According to r2SCAN, a neutral Zn vacancy in Ca2CuZn2P3 (space group P63/mmc) (Zn-rich) has a unrelaxed formation energy of 1.48 eV and a change of net moment of 0.0 μB. According to r2SCAN, tetragonal NiSmSi$_{3}$ (space group I4mm) has a density of 6.06 g/cm³, an energy above competing phases of 66 meV/atom and a states at Fermi level of 0.24 per eV per atom. According to r2SCAN+rVV10, rhombohedral Bi$_{2}$AuSr$_{4}$ (space group R-3m) has an interband ε2 (0.5 eV) of 9.2, an interband ε2 (0.75 eV) of 12, an interband ε2 (1 eV) of 8.9, an interband ε2 (1.25 eV) of 3.1, an interband ε2 (1.5 eV) of 4.1 and an interband ε2 (2 eV) of 6.2. According to r2SCAN + spin-orbit coupling, orthorhombic NiCuSbS$_{3}$ (space group P2$_{1}$2$_{1}$2$_{1}$) (remark: The undoped crystal's own electrons and holes change the coefficient by 10 μV/K or more up to 10¹⁹ per cm³ at 600 K and up to 10²⁰ at 900 K, and the second set's often at heavier doping and lower temperature too. Those values hang on the gap, and on giving electrons and holes the same relaxation time. r2SCAN usually makes a gap too narrow) has a undoped Seebeck coefficient (300 K) of -83 μV/K. At the r2SCAN level, KLaTe4 (space group P4/nbm) shows a bulk modulus of 26 GPa. At the r2SCAN+rVV10 with HSE06 band edges level, the MoSe$_{2}$ monolayer/Pb(110) interface (remark: this method failed a lab check: a barrier's change between two contacts, against spectra) shows an electron barrier of 0.482 eV and a hole barrier of 1.323 eV. At the r2SCAN level, the (010) surface of CdZn3O4 (space group Pmn21) (ending in CdZnO over O) shows an outer atoms move out from slab middle (Zn) of -0.42 Å, an outer atoms move out from slab middle (Cd) of -0.18 Å and an outer atoms move out from slab middle (O) of -0.04 Å. At the r2SCAN+U level, triclinic MoInMg$_{2}$O$_{6}$ (space group P1) shows an elastic constant (C45) of 1.5 GPa, an elastic constant (C46) of -1.6 GPa and an elastic constant (C56) of 7.4 GPa. At the r2SCAN level, monoclinic Pt$_{5}$Co (space group C2/m) shows a hydrostatic bulk modulus of 243 GPa. According to PET-OMAD-S (machine-learned potential), rhombohedral ordered Sn$_{0.25}$Ge$_{0.75}$Se$_{0.25}$Te$_{0.75}$ (space group R3m) has a shear modulus (Hill average) of 17.62 GPa, a Young's modulus (Hill average) of 45.72 GPa, an elastic constant C11 of 78.38 GPa, an elastic constant C12 of 20.79 GPa, an elastic constant C13 of 29.21 GPa and an elastic constant C33 of 39.15 GPa. According to r2SCAN, tetragonal Ni$_{2}$LaSi$_{2}$N (space group I4/mmm) has a unscreened plasma energy of free electrons of 4.35 eV, a least unscreened plasma energy over polarisations of 3.20 eV, a lowest plasmon of 15.94 eV, a sunlight absorbed by an opaque piece of 50 %, a daylight through a 10 nm film of 47 % and a width of hyperbolic range of 0.00 eV. According to r2SCAN, monoclinic Ru$_{2}$Ag$_{2}$O$_{7}$ (space group C2/m) has a volume of 15.4 Å³ per atom. According to HSE06, K3CaPu2O9 (space group P-3m1) has a theoretical least direct gap of 2.49 eV. According to HSE06, cubic InCuK$_{2}$Cl$_{6}$ (space group Fm-3m) has a theoretical band gap of 1.26 eV. According to r2SCAN+rVV10, monoclinic C$_{8}$H$_{8}$CoN$_{4}$O$_{2}$S$_{2}$ (space group P2$_{1}$/c) has an elastic constant (C46) of -2.3 GPa. According to r2SCAN, cubic ordered Mg$_{0.75}$Zn$_{0.25}$Se (space group P-43m) has a band edge's slope at 300 K (valence edge at a fixed lattice) of 0.40 meV/K, a band edge's zero point shift (valence edge at a fixed lattice) of 84 meV and a band edge's shift at 300 K (valence edge at a fixed lattice) of 169 meV.